DFT results

monoclinic BaMoO6Se in No. 14 / DFT-r2SCAN / formation energy: -2.09 eV/atom
tetragonal Ca2Ga3Ir4Mg in No. 115 / DFT-r2SCAN / formation energy: -0.59 eV/atom
La9CSb5O4 in P4/n / r2SCAN+rVV10 / formation energy: -2.17 eV/atom
trigonal Pt2Se3Te3Ti in No. 156 / rev-vdW-DF2 / formation energy: -0.53 eV/atom
monoclinic Na2SbSe4Tm in No. 10 / r2SCAN+rVV10 / formation energy: -1.36 eV/atom
monoclinic S2SeTa2 in No. 11 / DFT-r2SCAN / formation energy: -1.07 eV/atom
tetragonal As4BeGe2Mg in No. 82 / DFT-r2SCAN / formation energy: -0.27 eV/atom
trigonal N3U2Zr in No. 164 / DFT-r2SCAN / formation energy: -1.69 eV/atom